First-principles data

[HSE06] Bi2InGaO6 [P2_1/c, monoclinic]: calculated minimum direct band gap = 4.06 eV, calculated band gap with SOC = 3.47 eV, calculated direct gap Eg,dir with spin-orbit coupling included = 3.54 eV
[r2SCAN] NaCa2InF8 [Pmmm]: calculated minimum direct band gap = 4.77 eV
[r²SCAN+rVV10] C2H7CuNO6P2 [P2_1/c, monoclinic]: calculated minimum direct band gap = 1.82 eV
[HSE06] RbMnInCl4 [P2_1/m, monoclinic]: calculated minimum direct band gap = 3.46 eV
[r²SCAN+rVV10] Cs3Ca2MgCl9 [P-3m1, trigonal]: calculated minimum direct band gap = 6.31 eV
[r²SCAN+rVV10] Na2Pb3CeSe6 [C2/m]: calculated minimum direct band gap = 0.66 eV, calculated band gap with SOC = 0.57 eV
[r2SCAN] Rb2Ga2O(PO4)2 [P-1, triclinic]: calculated minimum direct band gap = 4.95 eV
[HSE06] Cu2HgSiTe3Se [Cm, monoclinic]: calculated minimum direct band gap = 0.82 eV